DFT results

Calculations on Ag5SeF2 (space group Cm) with r²SCAN yield an elastic stiffness C11 of 85.9 GPa, an elastic stiffness C12 of 55.5 GPa, an elastic stiffness C13 of 60.1 GPa, an elastic stiffness C22 of 77.8 GPa, an elastic stiffness C23 of 64.6 GPa and an elastic stiffness C33 of 81.3 GPa.

With r²SCAN, we obtain for ZrK2O3 (space group Cmc21, no. 36) a magnetic moment of 0.00 μB per atom.

Calculations on Rh3HfB (space group Pm-3m, no. 221) with mBEEF yield a mean atomic volume of 13.5 Å³/atom.

With r²SCAN, we obtain for Ba2TaO4 (space group I4/mmm) a K0 of 124 GPa.